First-principles data

formula & symmetry & functional & result \\
\hline
LaTiTaO$_6$ & P$\bar{3}$1c, no. 163 & HSE & unit cell dimension a 5.206 angstrom; lattice parameter c 10.33 angstrom; mass per unit volume 6.354 g cm⁻³; average nearest-neighbor distance 2.014 angstrom \\
CaLa5Se8 & I-4 & r2SCAN+rVV10 & G 32.0 GPa; modulus of elasticity in tension 82.7 GPa; Poisson's ratio σ 0.29; mass per unit volume 6.15 g cm⁻³; K 66.4 GPa; universal anisotropy 0.19 \\